Computed values

1. Ge2 Te3 [P-31m, #162]: r²SCAN+D4 exfoliation energy 18.5 meV Å⁻²
2. Ag1 F6 O2 S1 Sb1 [P21/c, #14]: DFT-r2SCAN highest polar LO phonon frequency 1331 cm-1
3. C20H14N2O8 [P-1, #2], 8 GPa: r²SCAN+D3(BJ) (remark: without LO-TO splitting) ω_max(Γ) 3296 cm-1
4. C4 Co1 Sc3 [Immm, #71], spin-orbit: if heavy: anisotropic Eliashberg theory in r²SCAN anisotropic Migdal–Eliashberg critical temperature Tc (r²SCAN, SOC-corrected where applicable) 0.7 K
5. B10 Ca1 H4 Li4 O20 [Pnc2, #30], v_O, 4c site (0.39, 0.09, 0.06), most favorable growth conditions for this defect: r²SCAN with HSE06 band edges (remark: further charges may be stable) midgap formation energy 4.21 eV
6. Au3 Ba2 Ga4 Ge1 [P-4m2, #115]: DFT-r2SCAN CIE L* 81, redness (a*) 0.00, colour coordinate b* 4, C* value in CIELAB color space 4
7. InP(110)/VPd2 interface: r²SCAN with HSE06 band edges (remark: this method failed its lab check) Ec − EF at the interface 0.30 eV, EF − Ev at the interface 1.03 eV
8. BeW2N4 [R3m], (11-20) surface: DFT-r2SCAN electron work function 4.1 eV
9. Cu3 P1 S2 Se2 [Pmn21, #31]: DFT-r2SCAN modulus of rigidity 34.2 GPa, tensile modulus 89.7 GPa, Poisson's ratio ν 0.31, density ρ 4.92 g cm⁻³, modulus of hydrostatic compression 78.5 GPa, universal anisotropy 0.26
10. Pd3Co/SiO2 interface: r²SCAN with HSE06 band edges (remark: a learned potential made the glass; doubtful) EF − Ev at the interface 4.599 eV
11. Ba2 Ga4 Ge3 In1 [P-4m2, #115]: DFT-r2SCAN Ba 5d contribution to N(EF) in states per eV per Ba atom 0.24, In 5s contribution to N(EF) in states per eV per In atom 0.088, In 5p contribution to N(EF) in states per eV per In atom 0.18, Ga 4s contribution to N(EF) in states per eV per Ga atom 0.072, Ga 4p contribution to N(EF) in states per eV per Ga atom 0.18, Ge 4s contribution to N(EF) in states per eV per Ge atom 0.052
12. Hg1 S1 [P63/m, #176]: HSE06 with spin–orbit coupling Sa (undoped, 600 K) -515 μV K⁻¹, Sa (undoped, 900 K) -385 μV K⁻¹, undoped c-axis Seebeck coefficient at 600 K -83 μV K⁻¹, undoped c-axis Seebeck coefficient at 900 K -64 μV K⁻¹
13. Nb1 S1 [P-6m2, #187], +0.75% [1-100] uniaxial strain: rev-vdW-DF2 density of states N(E) averaged over approximately EF ± 0.2 eV 0.632 states/eV per atom, Fermi velocity averaged over the Fermi surface 5.507 10⁵ m/s, total energy per atom referenced to zero strain 0.580 meV per atom, σ (uniaxial, tension positive) 1.645 GPa
14. In6SnBi4 [P-6m2]: r²SCAN+rVV10 density ρ 8.46 g cm⁻³
15. Ni3Pt3Ga2 [Pmmm]: DFT-r2SCAN μ0M 0.21 T, spin polarization at the Fermi level -50 %
16. F-43m ZnSe(100) on F-43m GaAs(100), fit 2: r²SCAN+rVV10 valence band offset Ev(ZnSe) − Ev(GaAs) -0.45 eV [experiment: the interface of GaAs with ZnSe: valence band offset 0.96 eV (GaAs's edge is the higher, (110) face, ZnSe grown on GaAs at 300 °C, XPS)]
17. Cr2 Ge1 Te3 [P21/m, #11]: r²SCAN+rVV10 energy relative to competing phases 31 meV per atom, DOS at the Fermi level 0.25 per eV per atom
18. Fe2P-type Pt2Ge: DFT-r2SCAN avg. Im ε_inter for λ from 800 to 2500 nm 15
19. CsSnFBr2 [P21/m], at 3 GPa: DFT-HSE06 lowest optical phonon frequency at Γ (imaginary shown as negative) 38.05 cm-1
20. Bi2 Mo1 Ti5 [I4/mmm, #139]: DFT-r2SCAN density of states at the Fermi energy 0.91 per eV per atom
21. Br1 Cl3 Re1 [C2/m, #12]: r²SCAN+rVV10 m* of holes at 15° from the a-axis 3.7 mₑ, effective mass of holes at 15° to the ab-plane normal 5.8 mₑ, mh* (∥ b) 9.8 mₑ
22. Gd1 Pd2 Si2 [I4/mmm, #139]: DFT-r2SCAN vibrational contribution to the free energy at 50 K 34 meV per atom, vibrational contribution to the free energy at 100 K 31 meV per atom, vibrational contribution to the free energy at 200 K 12 meV per atom, vibrational contribution to the free energy at 298 K -16 meV per atom, vibrational contribution to the free energy at 600 K -146 meV per atom, vibrational contribution to the free energy at 1000 K -378 meV per atom
23. rock-salt RbBr [Fm-3m]: DFT-HSE06 calculated largest energy gap near the Fermi level 5.463 eV, calculated gap between the highest occupied and lowest unoccupied levels 5.463 eV [experiment: band gap 7.7 eV (single crystal)]
24. Br4 O3 Tc2 [C2/m, #12]: r²SCAN+rVV10 Tc 4d contribution to N(EF) in states per eV per Tc atom 0.28, O 2p contribution to N(EF) in states per eV per O atom 0.11, Br 4p contribution to N(EF) in states per eV per Br atom 0.020
25. Sc6 Se3 Si2 Sn1 [C2/m, #12]: DFT-r2SCAN bulk resistivity times mean free path along the axis where the product is largest 54.6 ×10⁻¹⁶ Ω m²
26. Al1 Cu1 P2 Se6 [R3, #146], As_Se, site 9b, x/a = 0.03, y/b = 0.65, z/c = 0.98: r²SCAN+rVV10 with HSE06 band edges number of unpaired spins in charge state +1 0.00, number of unpaired spins in charge state 0 1, number of unpaired spins in charge state -1 0.00
27. Sn3Te4 [Cmmm]: DFT-HSE06 calculated E_gap 0.0 eV
28. Cu1 Sn6 Sr2 [Amm2, #38]: DFT-r2SCAN principal EFG component Vzz at the Cu site -2.44 ×10²¹ V/m², asymmetry parameter of the electric field gradient at Cu 0.02, absolute value of the nuclear quadrupole coupling constant of copper 13.0 MHz, maximum copper nuclear quadrupole resonance (NQR) frequency 6.49 MHz
29. In4 Sn5 [C2/m, #12]: DFT-r2SCAN hyperbolic bandwidth 0.00 eV, avg. Im ε_inter for λ from 800 to 2500 nm 67
30. Au4 Ba3 Zn7 [C2/m, #12]: DFT-r2SCAN density of states at the Fermi energy 0.40 per eV per atom
31. Ga1 Pt1 Zr4 [I422, #97], (100) surface plane, 13.3 Å thick film: mBEEF (remark: doubtful: it includes the strain energy of another functional's geometry) specific surface energy 1.9 J m-2
32. Ca2 Cu2 Mg1 [P-3m1, #164]: DFT-HSE06 density of states N(E) averaged over approximately EF ± 0.4 eV 0.571 states/eV per atom